First-principles data

According to r2SCAN, Hf4NbPd3 (No. 123) has a σ_abs/V for a small spherical nanoparticle in water at λ = 400–700 nm of 25 μm²/μm³ and a σ_abs/V for a small spherical nanoparticle in water at λ = 700–1350 nm of 4.0 μm²/μm³.
According to r2SCAN, hcp Ir (No. 194) has a σ_abs/V for a small spherical nanoparticle in water at λ = 400–700 nm of 8.0 μm²/μm³ and a σ_abs/V for a small spherical nanoparticle in water at λ = 700–1350 nm of 2.6 μm²/μm³.